DFT results

[HSE06] monoclinic Sn3Ge5Se5Te3 [Pm, #6], neutral Ge-site vacancy (site 2 of 5), 32-atom host supercell: computed E_LUMO − E_HOMO = 0.000 eV